| formula | symmetry | theory | result |
|---|---|---|---|
| MgGeAsP | I2<sub>1</sub>2<sub>1</sub>2<sub>1</sub> | MACE-MPA-0 (machine-learned potential) | unit-cell volume 380.9 Å³; number of formula units Z 4 |
| Sn<sub>8</sub>IrZn<sub>3</sub> | Pm-3m | optB88-vdW | unit-cell volume (12 atoms) 299.0 Å³ |
| Bi<sub>3</sub>SbSeTe<sub>5</sub> | Pm | PBE+D3(BJ) | unit-cell volume (10 atoms) 322.4 Å³ |
| Sc3VO6 | Ibca | r²SCAN+U | unit-cell volume 921.6 Å³; number of atoms in the cell 80; volume per atom 11.52 Å³ |
| TiNbPb<sub>2</sub>O<sub>6</sub> | P4mm | MACE-MPA-0 (machine-learned potential) | unit-cell volume 138.1 Å³; number of atoms in the cell 10; volume per atom 13.81 Å³ |
| AlCsCl<sub>4</sub> | I4<sub>1</sub>/a | r²SCAN+rVV10 | unit-cell volume (Z = 4) 781.0 Å³ |
| ZnSnEu<sub>3</sub>Te<sub>5</sub> | R3m | PET-OMat-S (machine-learned potential) | unit-cell volume (hexagonal axes) 981.7 Å³; number of atoms in the cell 30 |
| wurtzite AlAs | P63mc | PET-MAD-S 1.6 (machine-learned potential) | unit-cell volume (Z = 2) 91.80 Å³ |
| Al<sub>2</sub>MgSe<sub>4</sub> | P-42m | r²SCAN+D4 | unit-cell volume 174.0 Å³; number of atoms in the cell 7 |
| H<sub>2</sub>HgF<sub>4</sub> | C2/m | rev-vdW-DF2 | unit-cell volume 169.4 Å³; number of formula units Z 2 |
| Zn<sub>3</sub>Sc<sub>4</sub>Si | R-3m | optPBE-vdW | unit-cell volume (hexagonal axes) 444.0 Å³; number of atoms in the cell 24 |
| Pd<sub>2</sub>Ni<sub>12</sub>Ge<sub>7</sub> | P-6 | DFT-r2SCAN | unit-cell volume 257.5 Å³; number of formula units Z 1 |
| FeCo<sub>3</sub> | C2/m | DFT-PBEsol | unit-cell volume 84.73 Å³; number of atoms in the cell 8; volume per atom 10.59 Å³ |
| vacancy-ordered double perovskite PtRb<sub>2</sub>I<sub>6</sub> | - | HSEsol | unit-cell volume 1404 Å³; number of formula units Z 4 |
| InNiO<sub>3</sub> | Pnma | DFT-r2SCAN | unit-cell volume 201.0 Å³; number of formula units Z 4; volume per atom 10.05 Å³ |
| Sn<sub>3</sub>Ba<sub>8</sub>GeP<sub>8</sub> | P1 | PET-OMat-S (machine-learned potential) | unit-cell volume 643.4 Å³; number of formula units Z 1 |
| Hf2Ni2AlAs | I-42d | DFT-r2SCAN | unit-cell volume (Z = 4) 400.3 Å³ |
| Ta | Im-3m | EAM (force field) | unit-cell volume 36.02 Å³; number of atoms in the cell 2 |
| hcp Ag | P63/mmc | WC | unit-cell volume (2 atoms) 33.62 Å³ |
| Ce<sub>2</sub>CaTe<sub>4</sub> | I-42d | r²SCAN+rVV10 | unit-cell volume (28 atoms) 878.9 Å³ |
| CaSrO<sub>4</sub> | C2 | DFT-PBEsol | unit-cell volume 164.2 Å³; number of formula units Z 2; volume per atom 13.68 Å³ |
| Zr<sub>2</sub>LaBaO<sub>6</sub> | Fm-3m | DFT-r2SCAN | unit-cell volume 584.2 Å³; number of formula units Z 4; volume per atom 14.61 Å³ |
| Mg2(BH4)F3 | R-3 | r²SCAN+rVV10 | unit-cell volume (hexagonal axes, Z = 6) 728.4 Å³ |
| Y<sub>2</sub>Ca<sub>2</sub>Te<sub>5</sub> | P-3m1 | r²SCAN+rVV10 | unit-cell volume (Z = 1) 300.8 Å³ |